Simulation summary

InGaSb2 in P4/mmm by SCAN (remark: doubtful: it includes the strain energy of another functional's geometry) => enthalpy of formation 0.04 eV/atom
half-Heusler HfCoSb by r2SCAN meta-GGA => enthalpy of formation -0.69 eV/atom